Simulation summary

Ti4N2AsSb in P-6m2 was studied in GGA-PBEsol, where its lowest Γ-point phonon frequency excluding acoustic modes (imaginary reported as negative) equals 96.46 cm-1, its e-ph resistivity at room temperature (I ∥ ab) equals 21.96 μΩ·cm, its phonon-limited resistivity along the c axis at room temperature equals 27.92 μΩ·cm, its electron-phonon coupling constant λ equals 0.398 and its conduction-electron mean free path at room temperature equals 5.777 nm.

Al2GaIn3N6 in #156 was studied in r2SCAN meta-GGA, where its lowest Γ-point phonon frequency excluding acoustic modes (imaginary reported as negative) equals 54.86 cm-1.

Within r2SCAN meta-GGA, Hg2AgInSe4 in I-42m is found to have a lowest Γ-point phonon frequency excluding acoustic modes (imaginary reported as negative) of 20.32 cm-1.

Within r²SCAN+D3(BJ), C2F6O3 in #2 (at 3 GPa) is found to have a lowest Γ-point phonon frequency excluding acoustic modes (imaginary reported as negative) of 51.36 cm-1.

Within GGA-PBEsol, AlGaInN3 in #8 is found to have a lowest Γ-point phonon frequency excluding acoustic modes (imaginary reported as negative) of 135.0 cm-1.

TiSi (titanium monosilicide) in #123 (on the lattice of TiAl) was studied in PET-MAD-S 1.6 (machine-learned potential), where its lowest Γ-point phonon frequency excluding acoustic modes (imaginary reported as negative) equals 172.0 cm-1.

Ag2AlSbTe4 in #82 was studied in HSE06 hybrid DFT, where its lowest Γ-point phonon frequency excluding acoustic modes (imaginary reported as negative) equals 24.36 cm-1.

CuIr2Ti in #123 was studied in GGA-PBEsol, where its lowest Γ-point phonon frequency excluding acoustic modes (imaginary reported as negative) equals 121.8 cm-1, its e-ph resistivity at room temperature (I ∥ ab) equals 20.46 μΩ·cm, its phonon-limited resistivity along the c axis at room temperature equals 37.67 μΩ·cm, its electron-phonon coupling constant λ equals 0.375 and its conduction-electron mean free path at room temperature equals 4.936 nm.